{"formula": "BaIrGe₂As", "sg": "I4mm, No. 107", "xc": "r2SCAN", "volume of the unit cell (10 atoms) [Å³]": 214.3}
{"formula": "PdAuAgCu", "sg": "P4mm, No. 99", "xc": "r2SCAN", "volume of the unit cell [Å³]": 61.21, "number of atoms in the cell": 4}
{"formula": "SiCO4", "sg": "P1", "xc": "HSE06", "volume of the unit cell (12 atoms) [Å³]": 143.0}
{"formula": "GaAl4AsSb4", "sg": "R3m", "xc": "r2SCAN", "volume of the unit cell (hexagonal axes) [Å³]": 844.2, "number of formula units Z": 3}
{"formula": "Fr₂PtH₆", "sg": "Fm3̄m, No. 225", "xc": "r2SCAN", "volume of the unit cell (36 atoms) [Å³]": 768.2}
{"formula": "CaLa₃Ga₄", "sg": "P4/mmm, No. 123", "xc": "r2SCAN", "volume of the unit cell (Z = 1) [Å³]": 210.5, "volume per atom [Å³]": 26.31}
{"formula": "NiAlSb", "sg": "F4̄3m, No. 216", "xc": "optPBE-vdW", "volume of the unit cell (Z = 4) [Å³]": 216.8, "volume per atom [Å³]": 18.07}
{"formula": "Cr2MoVN4", "sg": "P3m1", "xc": "HSE06", "volume of the unit cell (8 atoms) [Å³]": 67.97}
{"formula": "Z-phase TaCrN", "xc": "r²SCAN+rVV10", "volume of the unit cell (6 atoms) [Å³]": 65.72}
{"formula": "ScCu4Zn", "sg": "F-43m", "xc": "r2SCAN", "volume of the unit cell (Z = 4) [Å³]": 324.0}
{"formula": "ZrRh2Li", "sg": "P4/mmm", "xc": "LDA", "volume of the unit cell (Z = 1) [Å³]": 57.20}
{"formula": "Al4Se3S3", "sg": "Cm", "xc": "rVV10", "volume of the unit cell [Å³]": 438.8, "number of formula units Z": 2, "volume per atom [Å³]": 21.94}
{"formula": "Mg₆TlIn₂", "sg": "P6̄2m, No. 189", "xc": "r2SCAN", "volume of the unit cell (9 atoms) [Å³]": 203.7}
{"formula": "Ti₂Nb₂Ru", "sg": "R3̄m, No. 166", "xc": "PBEsol", "volume of the unit cell (hexagonal axes) [Å³]": 239.4, "number of formula units Z": 3}
{"formula": "Ho₆Ni₂Sn", "sg": "Immm, No. 71", "xc": "r2SCAN", "volume of the unit cell [Å³]": 891.0, "number of atoms in the cell": 36}
{"formula": "Nb₂Al", "sg": "I4/mcm, No. 140", "xc": "r2SCAN", "volume of the unit cell [Å³]": 208.5, "number of atoms in the cell": 12}
{"formula": "ReFeP", "sg": "Pnma, No. 62", "xc": "r2SCAN", "volume of the unit cell [Å³]": 139.4, "number of atoms in the cell": 12}
{"formula": "Pb₂CdSnTe₄", "sg": "P4/mmm, No. 123", "xc": "PET-OMat-S (machine-learned potential)", "volume of the unit cell (8 atoms) [Å³]": 266.8, "volume per atom [Å³]": 33.35}
{"formula": "CuZnGaTe3", "sg": "Cm", "xc": "r2SCAN", "volume of the unit cell [Å³]": 333.2, "number of atoms in the cell": 12}
{"formula": "Ga₃PAs₂", "sg": "Cm, No. 8", "xc": "PBEsol", "volume of the unit cell [Å³]": 261.4, "number of atoms in the cell": 12}
{"formula": "Sn3SiO8", "sg": "Immm", "xc": "SCAN", "volume of the unit cell [Å³]": 263.0, "number of formula units Z": 2}
{"formula": "CaMg(TeO3)2", "sg": "P21/c", "xc": "r2SCAN", "volume of the unit cell [Å³]": 271.0, "number of formula units Z": 2}
{"formula": "naldrettite (Pd₂Sb)", "xc": "LDA", "volume of the unit cell [Å³]": 400.8, "number of formula units Z": 8}
{"formula": "Cr₄Fe₈Al₃Ga", "sg": "P4̄3m, No. 215", "xc": "PBEsol", "remark": "doubtful", "volume of the unit cell [Å³]": 184.8, "number of atoms in the cell": 16, "volume per atom [Å³]": 11.55}